- Rb2NaRhF6 in Fm-3m: r2SCAN F_vib including zero-point energy at 50 K 43 meV per atom, F_vib including zero-point energy at 100 K 39 meV per atom, F_vib including zero-point energy at 200 K 23 meV per atom, F_vib including zero-point energy at 298 K -3 meV per atom, F_vib including zero-point energy at 600 K -123 meV per atom, F_vib including zero-point energy at 1000 K -341 meV per atom
- C3H4N6O in P21/c: r2SCAN+rVV10 energy above hull (E_hull) 495 meV per atom, cohesive energy 4.42 eV/atom, mass per unit volume 1.75 g/cc
- InV2O6 in P-1: r2SCAN Weiss temperature 48 K
- Ir(111) in contact with CuAlO2(01−12) (delafossite structure): r2SCAN+rVV10 (remark: this method failed a lab check: a work of adhesion's change between two substrates) work of interfacial separation per unit area 1.46 J/m², adhesion energy Wad (capped at twice the metal's surface energy) 1.46 J/m², contact angle θ 120 deg
- NbPtIr4 in F-43m: PET-OMat-S (machine-learned potential) formation energy per atom 0.01 eV/atom
- CaBeSn2As4 in I-4, temperature: 300, mass of: Ca, mass: 24.3: Boltzmann equation in r2SCAN+rVV10, with Ca's mass set to 24.3 coherence fraction κC/(κP + κC) at 300 K from r2SCAN BTE calculations with one element's mass modified 3.70 %, relative weight of four-phonon processes in the scattering of heat-conducting phonons at 300 K after changing the mass of one atomic species (r2SCAN Boltzmann transport) 11.7 %, phonon mean free path at 50% cumulative lattice thermal conductivity at 300 K (BTE, r2SCAN, one element's mass changed) 13.3 nm, lattice thermal conductivity along the a axis at 300 K from the Boltzmann transport equation in r2SCAN with the atomic mass of one element changed 2.31 W/m-K, phonon thermal conductivity along the b axis at T = 300 K from r²SCAN Boltzmann transport calculations with the mass of one atomic species modified 2.31 W/m-K, phonon thermal conductivity in the c direction at 300 K from the BTE with r2SCAN force constants and one element assigned a different mass 1.79 W/m-K
- ZrNiAs in P63/mmc: r2SCAN formation energy per atom -0.97 eV/atom
- HfNb(PO4)3 in R3c: r2SCAN (remark: signs depend on the cell's orientation) electronic contribution to the electro-optic coefficient r33 1.21 pm/V, electronic contribution to the electro-optic coefficient r22 -0.64 pm/V, electronic contribution to the electro-optic coefficient r13 -0.42 pm/V, electronic contribution to the electro-optic coefficient r51 -0.43 pm/V
- Ga0.75Al0.25P/GaP interface, coherently strained to (001)-oriented GaP: HSE06 with spin–orbit coupling Ec(second layer) - Ec(first layer) 0.139 eV, Ev(first layer) - Ev(second layer) -0.147 eV, computed energy gap of the first layer 2.226 eV, computed energy gap of the second layer 2.218 eV
- Mg2Te2O7 in Cm: r2SCAN static k value 10.8
- BaAuZnGa2 in I-4m2: PET-MAD-S 1.6 (machine-learned potential) lowest zone-center optical phonon frequency (negative if imaginary) 39.95 cm-1
- Sc5PTe4 in R-3m: r2SCAN ε′(633 nm) 4.0, optical dielectric constant (imaginary part, 633 nm) 3.8